First-principles data

r2SCAN+rVV10 gives tetragonal Sn₄SbSe₃ (I4/mmm) a ρλ product along the least favorable axis of 45.0 ×10⁻¹⁶ Ω m².